F-43m BeSe(110) on P21/m PbTi3O7(001), fit 4; r²SCAN+rVV10 with HSE06 band edges; hole barrier from BeSe into PbTi3O7: 1.60 eV; electron barrier from PbTi3O7 into BeSe: 1.65 eV
F-43m BP (110) grown on F-43m SiC (110); r²SCAN+rVV10 with HSE06 band edges; hole barrier from BP into SiC: 1.56 eV
R-3m KPrO2 (0001) grown on P4_2/nmc HfO2 (101); r²SCAN+rVV10 with HSE06 band edges (remark: 4f levels left out); hole barrier from KPrO2 into HfO2: 5.22 eV; electron barrier from HfO2 into KPrO2: 3.94 eV
I-42d ZnSnP2 (110) grown on Pm-3m SrTiO3 (100), coincidence cell 4; r²SCAN+rVV10 with HSE06 band edges; hole barrier from ZnSnP2 into SrTiO3: 2.08 eV; electron barrier from SrTiO3 into ZnSnP2: 0.466 eV